DFT results

[PET-MAD-S 1.6 (machine-learned potential)] Ag9 Cu1 (#47): cell volume V = 168.7 Å³, number of atoms in the cell = 10
[r2SCAN] Fe1 Sn4 (#139): cell volume V = 240.2 Å³, number of formula units Z = 2
[PBEsol] Mo1 Nb3 (#225): cell volume V (16 atoms) = 269.3 Å³, volume per atom = 16.83 Å³
[r2SCAN] Ba3Ag2Sn2 (C2/m): cell volume V (Z = 2) = 500.0 Å³
[r2SCAN] Co7 Cu5 (#156): cell volume V = 132.9 Å³, number of formula units Z = 1
[r²SCAN+rVV10] C3H6Cl4CuN2O (P21/c): cell volume V (Z = 4) = 873.1 Å³
[PBEsol] Ge: cell volume V = 182.5 Å³, number of atoms in the cell = 8
[PBEsol] Al4 B1 N4 P1 (#160): cell volume V (hexagonal axes, Z = 3) = 323.3 Å³
[AM05] Ga1 Pd6 Y1 (#123): cell volume V = 124.1 Å³, number of atoms in the cell = 8
[PBEsol] Al5 B1 Hf3 (#155): cell volume V (hexagonal axes, Z = 3) = 433.8 Å³
[AM05] rutile WO2 (#136): cell volume V (Z = 2) = 65.88 Å³
[r2SCAN] Ge2 Sc1 (#70): cell volume V (Z = 8) = 438.5 Å³, volume per atom = 18.27 Å³
[r2SCAN] Cu1 Ni2 Pt1 (#123): cell volume V (Z = 1) = 48.32 Å³, volume per atom = 12.08 Å³
[r2SCAN] Ba2Ir3O8 (C2/m): cell volume V (Z = 2) = 393.1 Å³
[MACE-MPA-0 (machine-learned potential)] Ag2 Au3 Zn1 (#65): cell volume V = 418.5 Å³, number of formula units Z = 4, volume per atom = 17.44 Å³
[r2SCAN] Ba1 Ge2 P1 Pt1 (#107): cell volume V = 207.9 Å³, number of atoms in the cell = 10
[r2SCAN] As2 Cd1 Rb1 Ti1 (#67): cell volume V (Z = 4) = 555.8 Å³, volume per atom = 27.79 Å³
[PBE] Pd1 Pt1 Sn8 (#21): cell volume V = 494.9 Å³, number of formula units Z = 2
[OFR2] Ir1 La1 Zn1 (#187): cell volume V (Z = 1) = 64.22 Å³
[r²SCAN+D3(BJ)-ATM] C6H11NSe5 (P1): cell volume V (Z = 1) = 296.0 Å³
[MS-B86bl] Cu1 Ta2 (#11): cell volume V = 94.49 Å³, number of atoms in the cell = 6, volume per atom = 15.75 Å³
[r2SCAN] GdCu4Ag (F-43m): cell volume V = 360.0 Å³, number of atoms in the cell = 24, volume per atom = 15.00 Å³
[PBE] Ge2 Ni1 Ti1 (#31): cell volume V = 120.6 Å³, number of atoms in the cell = 8, volume per atom = 15.08 Å³
[PBE] Ge1 Si7 (#215): cell volume V = 166.3 Å³, number of formula units Z = 1